Computed values

B1 calcium oxide / GGA-PBEsol / longitudinal speed of sound in a polycrystal 8.067 km/s / transverse speed of sound in a polycrystal 4.839 km/s / elastic Debye temperature 667.5 K [experimental value: longitudinal speed of sound = 8.155 km/s (rock salt, 298 K, Hill average of single-crystal constants, ultrasonic pulse), transverse speed of sound = 4.92 km/s (298 K), Debye temperature = 674.4 K (rock salt, single crystal, 298 K, from elastic constants, Hill average from single-crystal constants)]